{"formula": "tetragonal MoO6W", "sg": "#85", "xc": "HSE06 hybrid DFT", "lattice constant a [angstrom]": 5.193, "lattice parameter c [angstrom]": 8.168, "D_calc [g/cm^3]": 5.665, "average nearest-neighbour interatomic distance [angstrom]": 1.789}
{"formula": "orthorhombic SrY2O4 (strontium yttrium oxide)", "sg": "#62", "case": "at T = 600 K", "xc": "r2SCAN meta-GGA", "median phonon group velocity (heat-carrying modes, κ_max direction) [km/s]": 2.2, "median phonon lifetime (heat-carrying modes, κ_max direction) [ps]": 1.3}
{"formula": "cubic Cu4NbPt", "sg": "#216", "xc": "r2SCAN meta-GGA", "heat of formation [eV per atom]": -0.19}
{"formula": "hexagonal NaNbO2", "sg": "#194", "case": "at T = 300 K", "xc": "r2SCAN meta-GGA", "median heat-carrier speed in the least thermally conductive direction [km/s]": 3.0, "median lifetime of heat-carrying phonons along the direction of lowest thermal conductivity [ps]": 20}